Calculated properties

Pt5PdCo6 (Immm), (001)-plane biaxial strain: +2.4%, cell clamped out of plane by PET-OMat-S (machine-learned potential) -> half-trace of the in-plane stress tensor (compression negative) 8.608 GPa
HfPdNi2Ge2 (P4mm), +2% biaxial strain parallel to (001) by PBEsol -> half-trace of the in-plane stress tensor (compression negative) 2.513 GPa